Calculated properties

CrTaO<sub>3</sub>F<sub>2</sub> in Cmcm, No. 63 | PBE+U (remark: another spin order may be lower) | total spin moment 3.00 μB/formula unit
RbNaPuCl<sub>6</sub> in P-31c, No. 163 | r²SCAN+rVV10 | total spin moment 4.00 μB/formula unit
PdTe5 in P2/m | r²SCAN+rVV10 | total spin moment 0.00 μB/formula unit
Zr<sub>2</sub>BiN in P6<sub>3</sub>/mmc, No. 194 | DFT-r2SCAN | total spin moment 0.00 μB/formula unit
GeSeS3 in C2221 | r²SCAN+rVV10 | total spin moment 0.00 μB/formula unit
FeIr3Ga2 in P4/mmm | DFT-PBEsol | total spin moment 3.99 μB/formula unit
Y<sub>2</sub>FeGe<sub>4</sub>O<sub>12</sub> in P-1, No. 2 | PBE+U (remark: another spin order may be lower) | total spin moment 4.01 μB/formula unit
KCuAs in P6<sub>3</sub>/mmc, No. 194 | DFT-r2SCAN | total spin moment 0.19 μB/formula unit